DFT results

Crystal  Symmetry  Case  Theory  Result
monoclinic Co4MnS8  No. 12  at T = 300 K  r²SCAN  frequency below which heat is carried (50%) 80 cm-1; frequency below which heat is carried (90%) 157 cm-1
Ba2CuZn3Sn4  P-4m2  -  r²SCAN  permittivity at 633 nm (ε1) 4.2; permittivity at 633 nm (ε2) 19